Calculated properties

## ScHfMo4 (F-43m)
r2SCAN results
absorption of a small sphere in water (400 to 700 nm): 9.6 μm²/μm³
absorption of a small sphere in water (700 to 1350 nm): 3.2 μm²/μm³

## IrPdCuSn (F-43m)
r2SCAN results
absorption of a small sphere in water (400 to 700 nm): 23 μm²/μm³
absorption of a small sphere in water (700 to 1350 nm): 6.4 μm²/μm³

## Cu3ZnGe (P-1)
r2SCAN results
absorption of a small sphere in water (400 to 700 nm): 16 μm²/μm³
absorption of a small sphere in water (700 to 1350 nm): 2.9 μm²/μm³

## NiAgAs2 (P-3m1)
r2SCAN results
absorption of a small sphere in water (400 to 700 nm): 16 μm²/μm³
absorption of a small sphere in water (700 to 1350 nm): 4.4 μm²/μm³

## CaPt2SnSi (P4/nmm)
r2SCAN results
absorption of a small sphere in water (400 to 700 nm): 28 μm²/μm³
absorption of a small sphere in water (700 to 1350 nm): 5.1 μm²/μm³

## Y6Mg2ON (Fm-3m)
r2SCAN results
absorption of a small sphere in water (400 to 700 nm): 18 μm²/μm³
absorption of a small sphere in water (700 to 1350 nm): 6.9 μm²/μm³

## Zr2CrIn (P4/mmm)
r2SCAN results
absorption of a small sphere in water (400 to 700 nm): 9.9 μm²/μm³
absorption of a small sphere in water (700 to 1350 nm): 3.6 μm²/μm³

## SrMg2Cd4 (I4/mmm)
r2SCAN results
absorption of a small sphere in water (400 to 700 nm): 12 μm²/μm³
absorption of a small sphere in water (700 to 1350 nm): 2.9 μm²/μm³

## Mg5Rh4Ir (P4/mmm)
r2SCAN results
absorption of a small sphere in water (400 to 700 nm): 27 μm²/μm³
absorption of a small sphere in water (700 to 1350 nm): 4.4 μm²/μm³

## FeCo2CuN (P4/mmm)
r2SCAN results
absorption of a small sphere in water (400 to 700 nm): 15 μm²/μm³
absorption of a small sphere in water (700 to 1350 nm): 6.5 μm²/μm³

## NbCo2B2 (I4/mmm)
r2SCAN results
absorption of a small sphere in water (400 to 700 nm): 15 μm²/μm³
absorption of a small sphere in water (700 to 1350 nm): 4.3 μm²/μm³

## NaLuCu2P2 (P-3m1)
r2SCAN results
absorption of a small sphere in water (400 to 700 nm): 13 μm²/μm³
absorption of a small sphere in water (700 to 1350 nm): 1.3 μm²/μm³